Within DFT-PBEsol, SrHg3F8 in Pm-3m (remark: doubtful: the cell and its end members may not have kept one structure) is found to have an energy of mixing from SrF2 and HgF2 in the Fm-3m structure of 5.809 meV/atom.

Ti3FePd2Al3 in P-62m was studied in r²SCAN+SOC, where its orbital moments (spins along c, Ti) equals -0.005 μB, its orbital moments (spins along c, Pd) equals 0.005 μB, its orbital moments (spins along a, Ti) equals -0.001 μB and its orbital moments (spins along a, Pd) equals 0.005 μB.